Simulation summary

Crystal; Symmetry; Case; Functional; Result
Li2GeS3; Cmc21; -; r2SCAN+rVV10; ΔHf -1.0 eV atom⁻¹
AlBPSb; #156; -; PBEsol; wavenumber of the lowest-lying optical phonon at the Brillouin zone centre (negative if imaginary) 83.56 1/cm
LiY2O2N; #164; -; r2SCAN; "theoretical density 4.89 g/cm^3; ΔE vs. competing phases 76 meV per atom; atomization energy per atom 6.07 eV atom⁻¹"
CuAu-ordered GaAlN2; P-4m2; -1% biaxial strain in the (001) plane; PBE+D3; V/N 11 A^3/atom
KCdGeF7; C2; gap: G0W0; the Bethe-Salpeter equation (on r2SCAN's bands, from G0W0's gap); calculated excitation energy of the lowest bright exciton (using the G0W0 quasiparticle gap) 6.82 eV
Ni3In2S2; R-3m; -; r2SCAN; ΔHf -0.5 eV atom⁻¹
B2 TiBe; -; -; PBEsol with the coupling to phonons; Sommerfeld coefficient 1.14 mJ/(mol K²)
NaSrFe2O6; #225; -; r2SCAN; "theoretical density 4.98 g/cm^3; ΔE vs. competing phases 72 meV per atom; atomization energy per atom 4.74 eV atom⁻¹; total DOS at the Fermi energy 0.27 per eV per atom"
KSi2N3; #15; -; r2SCAN+rVV10; net spin moment 0.0 μB per atom
WMoIrCu; #25; -; LDA; calculated energy band gap 0.0 eV
lithium niobite (LiNbO2); #194; -; HSE06@PBE; calculated energy band gap 2.4 eV
B3NP2; #44; -; PBEsol; calculated minimum direct energy gap 0.892 eV
Li3OsO4; #13; -; r2SCAN; V/N 9 A^3/atom
stannous monofluorophosphate (SnPO3F); #146; -; r2SCAN; net spin moment 0.0 μB per atom
nickel(III) phosphate (NiPO4); #15; -; r2SCAN+rVV10; "theoretical density 4.35 g/cm^3; atomization energy per atom 5.12 eV atom⁻¹; total DOS at the Fermi energy 0.09 per eV per atom"
LiAl(SO4)2; P-4; compare: mixture; LDA against the same mixture; LDA energy relative to the mixture of competing phases 87 meV per atom